First-principles data

Sr3Mn2ScO9 [P-3m1] was studied in r²SCAN+U, where its site moments (Mn) equals 2.48 μB.